Simulation summary

compound  space group  case  theory  result
Pt6GaAl  P4/mmm, no. 123  -  r2SCAN meta-GGA  energy above the hull (EAH) 15 meV atom⁻¹; cohesive energy E_c 5.66 eV atom⁻¹; DOS at E_F 0.68 per eV per atom; band value of the electronic specific heat coefficient 12.80 mJ/(mol K²); crystal density 17.75 g/cm^3; energy of formation including the spin-orbit interaction -0.568 eV atom⁻¹
La3Al2Ge2  C2/m, no. 12  -  r2SCAN meta-GGA  energy above the hull (EAH) 50 meV atom⁻¹; cohesive energy E_c 4.58 eV atom⁻¹; DOS at E_F 0.51 per eV per atom; band value of the electronic specific heat coefficient 8.40 mJ/(mol K²); crystal density 5.48 g/cm^3
Sr5Rh2  C2/c, no. 15  -  r2SCAN meta-GGA  energy above the hull (EAH) 0.0 meV atom⁻¹; cohesive energy E_c 3.03 eV atom⁻¹; DOS at E_F 0.52 per eV per atom; band value of the electronic specific heat coefficient 8.54 mJ/(mol K²); crystal density 4.46 g/cm^3
Ba3Sr2Ca2In4  P-3m1, no. 164  -  r2SCAN meta-GGA  energy above the hull (EAH) 97 meV atom⁻¹; cohesive energy E_c 2.51 eV atom⁻¹; DOS at E_F 0.39 per eV per atom; band value of the electronic specific heat coefficient 10.1 mJ/(mol K²); crystal density 4.22 g/cm^3
Sr2Ni2Ir  Immm  -  r2SCAN meta-GGA  energy above the hull (EAH) 46 meV atom⁻¹; cohesive energy E_c 4.13 eV atom⁻¹; DOS at E_F 0.57 per eV per atom; band value of the electronic specific heat coefficient 6.70 mJ/(mol K²); crystal density 7.71 g/cm^3; energy of formation including the spin-orbit interaction -0.121 eV atom⁻¹
YIr3B4  P6_3/m, no. 176  -  r2SCAN meta-GGA  energy above the hull (EAH) 90 meV atom⁻¹; cohesive energy E_c 6.84 eV atom⁻¹; DOS at E_F 0.11 per eV per atom; band value of the electronic specific heat coefficient 2.08 mJ/(mol K²); crystal density 13 g/cm^3; energy of formation including the spin-orbit interaction -0.541 eV atom⁻¹
Ag3Au4Ge  I4/mmm, no. 139  -  r2SCAN meta-GGA  energy above the hull (EAH) 84 meV atom⁻¹; cohesive energy E_c 3.25 eV atom⁻¹; DOS at E_F 0.27 per eV per atom; band value of the electronic specific heat coefficient 5.20 mJ/(mol K²); crystal density 14.07 g/cm^3; energy of formation including the spin-orbit interaction 0.024 eV atom⁻¹
Zr4Cr4Si7  I4/mmm, no. 139  -  r2SCAN meta-GGA  energy above the hull (EAH) 26 meV atom⁻¹; cohesive energy E_c 5.23 eV atom⁻¹; DOS at E_F 0.51 per eV per atom; band value of the electronic specific heat coefficient 18.0 mJ/(mol K²); crystal density 5.57 g/cm^3
NbPdPtAl  P4mm, no. 99  -  r2SCAN meta-GGA  energy above the hull (EAH) 65 meV atom⁻¹; cohesive energy E_c 5.70 eV atom⁻¹; DOS at E_F 0.56 per eV per atom; band value of the electronic specific heat coefficient 5.28 mJ/(mol K²); crystal density 11.55 g/cm^3; energy of formation including the spin-orbit interaction -0.742 eV atom⁻¹
Mn2Ni2Al7  C2/m, no. 12  -  PBEsol+DMFT  Sommerfeld coefficient 16.87 mJ/(mol K²)
Ru3PtAl4  R-3m  (11-20) surface, 6.3 Å film  PBEsol+DMFT  Sommerfeld coefficient 14.576 mJ/(mol K²)
SrHg3  P6_3/mmc, no. 194  -  r2SCAN meta-GGA  energy above the hull (EAH) 0.0 meV atom⁻¹; cohesive energy E_c 1.26 eV atom⁻¹; DOS at E_F 0.51 per eV per atom; band value of the electronic specific heat coefficient 4.80 mJ/(mol K²); crystal density 10.49 g/cm^3; energy of formation including the spin-orbit interaction -0.499 eV atom⁻¹
KH2S3  P1, no. 1  -  a learned potential, harmonic, at constant volume, on a structure that the potential relaxed and DFT didn't  constant-volume heat capacity C_V at 298 K (MLIP, harmonic approximation) 111.6 J/(mol K)
CoNiSi  Pnma, no. 62  -  PBEsol+DMFT at 600 K with a fixed double counting  relative DMFT spectral weight of the magnetic ions at the poorer gap edge (taken as 0 for no gap or a gap set by a wide band) 0.00 %; electronic heat capacity coefficient by DMFT 9.48 mJ/(mol K²)
Zr6RuSe2  P-62m, no. 189  -  PBEsol+DMFT  Sommerfeld coefficient 15.552 mJ/(mol K²)
VMnFeGa  F-43m, no. 216  -  PBEsol+DMFT  Sommerfeld coefficient 30.868 mJ/(mol K²)